First-principles data

Calculations on LiCu5Pt6O12 (P2/m) with DFT-r2SCAN yield a magnetic moment of 0.03 μB/atom.
With DFT-r2SCAN, we obtain for a (110) slab of LiCaCoH6 (ca. 9 Å thick, outermost hydrogen exchanged for chlorine) a magnetic moment of 0.06 μB/atom.
Calculations on D022 vanadium trialuminide (I4/mmm, no. 139) with SCAN (remark: in its own antiferromagnetic order) yield a magnetic moment of 0.00 μB/atom.
Calculations on K3BiO3 (P213, no. 198) with r2SCAN+rVV10 yield a magnetic moment of 0.00 μB/atom.
With DFT-r2SCAN, we obtain for Li4TcH6 (C2/c) a magnetic moment of 0.09 μB/atom.
With r2SCAN+rVV10, we obtain for Fr4CuSb2Cl12 (C2/m, no. 12) a magnetic moment of 0.01 μB/atom.
Calculations on AgCu2PdCl8 (P2/m, no. 10) with r2SCAN+rVV10 yield a magnetic moment of 0.00 μB/atom.
With DFT-r2SCAN, we obtain for Fe2Pd9Bi (I4/mmm) (I4/mmm order with 67% unlike pairs) (remark: not the ground state) a magnetic moment of 0.76 μB/atom.
With DFT-PBEsol, we obtain for CrB (Cmcm) a magnetic moment of 0.00 μB/atom.
With DFT-r2SCAN, we obtain for HfFeH3 (Cmcm, no. 63) a magnetic moment of 0.00 μB/atom.
With DFT-r2SCAN, we obtain for NiPd4Au2 (Cmmm, no. 65) a magnetic moment of 0.00 μB/atom.
With DFT-r2SCAN, we obtain for LiPu2Nb3N6 (C2/m, no. 12) a magnetic moment of 0.00 μB/atom.
With DFT-r2SCAN, we obtain for HfMnRhPt (I-4m2, no. 119) a magnetic moment of 1.19 μB/atom.
Calculations on Ba6RhIn (C2/m, no. 12) with r2SCAN+rVV10 yield a magnetic moment of 0.00 μB/atom.
With DFT-r2SCAN, we obtain for Ni4TiS4 (I-42m) a magnetic moment of 0.00 μB/atom.
Calculations on Zn3TeO6 (zinc orthotellurate) (Pna21, no. 33) with DFT-r2SCAN yield a magnetic moment of 0.00 μB/atom.
With DFT-PBEsol, we obtain for a (100) slab of Zr2Ge (ca. 10 Å thick, outermost zirconium exchanged for titanium) a magnetic moment of 0.10 μB/atom.
With DFT (LDA), we obtain for CrSCl (chromium sulfide chloride) (P3m1, no. 156) (at a pressure of 2 GPa) a magnetic moment of 1.00 μB/atom.
With DFT-r2SCAN, we obtain for Y5Bi2O6F9 (Pc, no. 7) a magnetic moment of 0.00 μB/atom.
Calculations on GaSnSbSe5 (P21/m) with r2SCAN+rVV10 yield a magnetic moment of 0.00 μB/atom.
With DFT-r2SCAN, we obtain for Ba7HgAl16O32 (P1, no. 1) a magnetic moment of 0.00 μB/atom.
Calculations on YRh3O6 (Cmmm, no. 65) with DFT-r2SCAN yield a magnetic moment of 0.00 μB/atom.
Calculations on Sc2CO (R-3m) with DFT-r2SCAN yield a magnetic moment of 0.00 μB/atom.
With PBEsol+SOC, we obtain for Co3N (P6322) (+1.5% uniaxial strain along [0001]) a magnetic moment of 0.67 μB/atom.
With DFT-r2SCAN, we obtain for Co2Al5 (P63/mmc, no. 194) a magnetic moment of 0.00 μB/atom.
With DFT-r2SCAN, we obtain for CrPd4Cu (P4/mmm, no. 123) a magnetic moment of 0.00 μB/atom.
With DFT-r2SCAN, we obtain for Sc15WRu8OsPt7 (R3m, no. 160) a magnetic moment of 0.00 μB/atom.
Calculations on Na2MoBr6 (R-3, no. 148) with rVV10 yield a magnetic moment of 0.22 μB/atom.
With r2SCAN+rVV10, we obtain for B3PS2 (R3m, no. 160) a magnetic moment of 0.00 μB/atom.
Calculations on Bi3SeS2 (P-3m1) with r2SCAN+D4 yield a magnetic moment of 0.00 μB/atom.
Calculations on Ru2MnAl (P4/mmm, no. 123) with DFT-r2SCAN yield a magnetic moment of 0.00 μB/atom.
With DFT-r2SCAN, we obtain for HfTiZn2In (Amm2, no. 38) a magnetic moment of 0.00 μB/atom.